Calculated properties

- YBC (space group Cmcm): r2SCAN+rVV10 density 4.79 g/cm³, energy above competing phases 52 meV/atom, cohesive energy 6.69 eV/atom, states at Fermi level 0.18 per eV per atom
- Pd$_2$RhMg$_2$Na (space group P4/mmm): PBEsol density 6.68 g/cm³, states at Fermi level 0.26 per eV per atom
- Li$_3$SbS$_4$ (space group P$\bar{4}$2$_1$c): r2SCAN density 2.74 g/cm³, energy above competing phases 142 meV/atom, cohesive energy 3.24 eV/atom
- CrCu$_2$KCl$_6$ (space group R$\bar{3}$): PBE density 2.76 g/cm³, energy above competing phases 20 meV/atom, cohesive energy 3.11 eV/atom